monoclinic Bi6MoO9Cl6 (space group Pc, monoclinic) | r2SCAN+D4 | net magnetic moment 0.00 μB/formula unit
cubic lithium pertechnetate (space group F-43m, cubic) | DFT-r2SCAN | magnetic moment 0.00 μB/formula unit
monoclinic Ba3Ga3N5 (space group C2/c, monoclinic) | DFT-r2SCAN | total spin moment 0.00 μB per formula unit
Cs3SbBr6 (space group R-3c) | r2SCAN+rVV10 | total magnetic moment per formula unit 0.00 Bohr magnetons
rhombohedral NaLi3MnH6 (space group R-3m, rhombohedral) | DFT-r2SCAN (remark: the magnetic order is undecided) | magnetic moment per formula unit 1.00 μB
orthorhombic K2PdTe2 (space group Immm, orthorhombic) | DFT-r2SCAN | magnetic moment per formula unit 0.00 μB
tetragonal barium zinc fluoride (space group I4_1/a, tetragonal) | r2SCAN+rVV10 | total magnetic moment per formula unit 0.00 Bohr magnetons
orthorhombic NaAl3(N3)N3 (space group Pmn2_1, orthorhombic) | r2SCAN+rVV10 | magnetic moment 0.00 μB per formula unit
tetragonal Hf4Fe5Al (space group P4/mmm, tetragonal) | DFT-r2SCAN | net moment 2.49 μB/formula unit
cubic Mg3PbS (space group Pm-3m, cubic) | r2SCAN+rVV10 | net moment per formula unit 0.00 μB
orthorhombic Li3In2GaSn3 (space group Imm2, orthorhombic) | DFT-r2SCAN | total spin moment 0.00 μB per formula unit
CsTiF3 (space group Cmcm) | DFT-r2SCAN | total magnetic moment 0.00 μB/formula unit
monoclinic Lu6(BO3)4(CO3)2(C2O4) (space group P2_1/c, monoclinic) | DFT-r2SCAN | magnetic moment 0.00 μB/formula unit
monoclinic Hf3VO8 (space group Pm, monoclinic) | MS1 (remark: another spin order may be lower) | net magnetic moment 1.00 μB per formula unit
monoclinic CuNi(TeO3)2 (space group P2_1/m, monoclinic) | DFT-r2SCAN | total magnetic moment per formula unit 0.00 Bohr magnetons
cubic PtGeTe (space group P2_13, cubic) | r2SCAN+D4 | total spin moment per formula unit 0.00 μB
orthorhombic calcium hafnate (space group Cmcm, orthorhombic) | DFT-r2SCAN | total spin moment 0.00 μB/formula unit
monoclinic K3Ce2PuTe6 (space group C2/m, monoclinic) | r2SCAN+rVV10 | total magnetic moment per formula unit 7.00 μB
SrCaCuS3 (space group Cmcm) | DFT-r2SCAN | magnetic moment per formula unit 0.00 μB
monoclinic KCoMoCl6 (space group C2, monoclinic) | r2SCAN+U+rVV10 | total spin moment 0.00 μB per formula unit
Ni2PtSe4 (space group R-3m) | DFT-r2SCAN | total moment μ_tot 0.00 μB per formula unit
orthorhombic sulfur(IV) oxide (space group Aea2, orthorhombic) | r2SCAN+rVV10 | total spin moment per formula unit 0.00 μB
monoclinic Y2TiVO6 (space group P2_1/c, monoclinic) | r2SCAN+U | total spin moment per formula unit 0.00 μB
orthorhombic Y2Rh3Al9 (space group Cmcm, orthorhombic) | DFT-r2SCAN | magnetic moment 0.00 μB/formula unit